{"formula": "TiSiC2", "sg": "P3m1", "xc": "PET-OMAD-S (machine-learned potential)", "unit-cell volume (Z = 1) [Å³]": 46.37}
{"formula": "zinc-blende silicon carbide", "xc": "PET-MAD-S 1.6 (machine-learned potential)", "cell volume (Z = 4) [Å³]": 82.76}
{"formula": "CaLa2Ru", "sg": "C2/m", "xc": "GGA-PBEsol", "unit cell volume (Z = 4) [Å³]": 483.0}
{"formula": "LaSAt", "sg": "C2/m", "xc": "r2SCAN+D3(BJ)", "cell volume (Z = 4) [Å³]": 438.0}
{"formula": "LaInAl2O6", "sg": "R32", "xc": "SevenNet-l3i5 (machine-learned potential)", "volume of the conventional unit cell (hexagonal axes) [Å³]": 322.9, "number of atoms in the cell": 30, "volume per atom [Å³]": 10.76}
{"formula": "Ni3Pt7B", "sg": "Amm2", "xc": "r²SCAN", "unit cell volume [Å³]": 295.5, "number of atoms in the cell": 22, "volume per atom [Å³]": 13.43}
{"formula": "Tl2CO", "sg": "P3m1", "xc": "MACE-MPA-0 (machine-learned potential)", "unit-cell volume [Å³]": 75.38, "number of formula units Z": 1}
{"formula": "In5GaAl2N2P6", "sg": "Cm", "xc": "r²SCAN", "volume of the unit cell [Å³]": 672.4, "number of formula units Z": 2, "volume per atom [Å³]": 21.01}